{"compound": "LaZn3", "space_group": "No. 63", "method": "r²SCAN", "shear modulus μ [GPa]": 25.2, "elastic modulus [GPa]": 66.8, "Poisson's ratio": 0.32, "ρ [g/cm³]": 6.93, "bulk modulus B [GPa]": 62.9, "elastic anisotropy index Aᵁ": 0.42}
{"compound": "beryllium selenide", "space_group": "No. 136", "method": "r2SCAN+rVV10", "ρ [g/cm³]": 4.09, "cohesive energy per atom [eV/atom]": 4.17, "measured": "BeSe (F-43m): cohesive energy = 725 kJ/mol (heats of formation); BeSe (sphalerite, F-43m): density = 4.315 g/cm³"}
{"compound": "Y2Mn3Ge5", "space_group": "Ibam", "method": "r²SCAN", "EFG Vzz (Y) [×10²¹ V/m²]": 2.19, "(Vxx − Vyy)/Vzz at the Y site": 0.35}
{"compound": "SrIrPt", "space_group": "Imma", "method": "r²SCAN", "total magnetic moment per atom [μB/atom]": 0.05}